DFT results

According to PBEsol+DMFT, tetragonal LaMnSiN (P4/nmm) (-3.6% uniaxial strain along [001]) has a γ of 28.424 mJ/(mol K²). At the PBEsol+DMFT level, hexagonal CaRhP (P6_3/mmc) shows a γ of 4.650 mJ/(mol K²).